First-principles data

r²SCAN+SOC gives Ca4TaSbN6 (space group C2, monoclinic) a hole mass (harmonic mean over directions) of 0.532 m_e.

r²SCAN gives Li3Lu2ScTe6 (space group P-31m, trigonal) a hole mass (harmonic mean over directions) of 0.307 m_e, a highest zone-centre vibration of the computed cell of 279.9 cm⁻¹ and an energy of mixing from LiLuTe2 and LiScTe2 in the P-3m1 structure of 2.653 meV/atom.

r²SCAN predicts that LuNaSSe (space group R-3m, rhombohedral) has a hole mass (harmonic mean over directions) of 1.205 m_e.

GGA-PBEsol gives B2CSe (space group I-42d, tetragonal) a hole mass (harmonic mean over directions) of 0.347 m_e, a shear modulus (Hill average) of 183.9 GPa, a Young's modulus (Hill average) of 421.9 GPa, an elastic constant C11 of 403.7 GPa and an elastic constant C12 of 73.06 GPa.

r²SCAN predicts that CsNa4CuO2Se (space group P4/mmm, tetragonal) has a hole mass (harmonic mean over directions) of 0.803 m_e.

r²SCAN predicts that B2SbAs (space group Cm) (+3% uniaxial strain along [100]) has a hole mass (harmonic mean over directions) of 0.272 m_e, an energy relative to the unstrained cell of 10.76 meV/atom and a uniaxial stress, positive in tension of 7.163 GPa.

LDA predicts that HfTa2WO10 (space group P4, tetragonal) (at 10 gigapascals) (remark: doubtful) has a hole mass (harmonic mean over directions) of 0.577 m_e.

r²SCAN+rVV10 predicts that Sn3O4 (space group P21/c) has a hole mass (harmonic mean over directions) of 2.408 m_e.

r²SCAN predicts that a sheet of BiOI (+0.75% biaxial strain in its plane) has a hole mass (harmonic mean over directions) of 0.510 m_e, an energy relative to the unstrained cell of 0.938 meV/atom and a mean in-plane stress, positive in tension of 0.914 N/m.

SOGGA gives Cs2NiCl5 (space group I4mm, tetragonal) a hole mass (harmonic mean over directions) of 1.850 m_e, a shear modulus (Hill average) of 6.05 GPa, a Young's modulus (Hill average) of 15.42 GPa, an elastic constant C11 of 17.48 GPa, an elastic constant C12 of 6.61 GPa and an elastic constant C13 of 8.95 GPa.

GGA-PBEsol gives MgHgZn3S3Te2 (space group Cm) a hole mass (harmonic mean over directions) of 0.384 m_e, a shear modulus (Hill average) of 21.32 GPa, a Young's modulus (Hill average) of 56.90 GPa, a Poisson's ratio (Hill average) of 0.335 and a longitudinal speed of sound in a polycrystal of 4.029 km/s.

HSE06+D3(BJ) predicts that C14H6Br2O2 (space group P-1, triclinic) (remark: doubtful) has a hole mass (harmonic mean over directions) of 5.962 m_e.

LDA gives ZnIn2SiO6 (space group R3, rhombohedral) a hole mass (harmonic mean over directions) of 2.085 m_e.

In experiments on GaAs (phase not stated), the hole mass is 0.082 m_e (smallest effective mass). LDA gives wurtzite gallium(III) arsenide a hole mass (harmonic mean over directions) of 0.076 m_e.

r²SCAN gives ordered Sr2Si0.5Ge0.5O4 (space group F222, orthorhombic) (remark: doubtful) a hole mass (harmonic mean over directions) of 2.330 m_e.

TASK gives AgAlSiTe2Se2 (space group C2, monoclinic) (remark: doubtful) a hole mass (harmonic mean over directions) of 1.067 m_e.

rVV10 gives C2H6Zn (space group P2_1/c, monoclinic) (at 0.5 gigapascals) (remark: doubtful) a hole mass (harmonic mean over directions) of 1.879 m_e.

r²SCAN predicts that LiTaFeSn (space group F-43m, cubic) has a hole mass (harmonic mean over directions) of 0.848 m_e.

r²SCAN+D4 gives Cu2Bi2O2SSe (space group P4mm, tetragonal) a hole mass (harmonic mean over directions) of 0.657 m_e.

HSE predicts that K3YLu2Te6 (space group C2/m, monoclinic) has a hole mass (harmonic mean over directions) of 0.329 m_e, a shear modulus (Hill average) of 18.85 GPa, a Young's modulus (Hill average) of 46.72 GPa, a highest zone-centre vibration of the computed cell of 166.5 cm⁻¹, an energy of mixing from KLuTe2 and KYTe2 in the R-3m structure of 0.412 meV/atom and a Poisson's ratio (Hill average) of 0.239.

optB88-vdW predicts that LiGaSSe (space group Cm) has a hole mass (harmonic mean over directions) of 0.576 m_e.

rVV10 predicts that C10H24As2O4 (space group C2/m) (remark: doubtful) has a hole mass (harmonic mean over directions) of 1.636 m_e.

mBJ gives Ga2GeS (space group I-42d) a hole mass (harmonic mean over directions) of 0.389 m_e.

TPSS predicts that Li2CP2 (space group I4/mmm) has a hole mass (harmonic mean over directions) of 0.311 m_e.

r²SCAN+D3(BJ)-ATM predicts that C6BrCl2N3O6 (space group C2, monoclinic) (at 1.5 gigapascals) (remark: doubtful) has a hole mass (harmonic mean over directions) of 1.920 m_e.

GAM gives Al7P3As4 (space group R3m, rhombohedral) a hole mass (harmonic mean over directions) of 0.380 m_e.

r²SCAN+D3(BJ) predicts that α-tetrafluoromethane (space group C2/c, monoclinic) (remark: doubtful) has a hole mass (harmonic mean over directions) of 8.226 m_e.

N12 gives C2N2Te4 (space group P2_1/c, monoclinic) a hole mass (harmonic mean over directions) of 0.772 m_e.

GGA-PBEsol predicts that Al5GaN5As (space group P1) (+1.2% biaxial strain in the (001) plane) has a hole mass (harmonic mean over directions) of 0.717 m_e, an energy relative to the unstrained cell of 2.956 meV/atom and a mean in-plane stress, positive in tension of 3.200 GPa.

r²SCAN+D4 gives InAsO4 (indium(III) arsenate) (space group I4_1/amd, tetragonal) a hole mass (harmonic mean over directions) of 3.156 m_e.

AM05 predicts that Cs2NaInBr4 (space group P2/m) has a hole mass (harmonic mean over directions) of 1.093 m_e.

r²SCAN gives MgLaCuAsP (space group Cm, monoclinic) a hole mass (harmonic mean over directions) of 0.403 m_e and an energy of mixing from MgLaCuP2 and MgLaCuAs2 in the P3m1 structure of 4.816 meV/atom.